{"compound": "V7S8(10-12) surface", "space_group": "P3121", "method": "r2SCAN", "adsorption energy of whole N2 in r2SCAN [eV]": -1.18}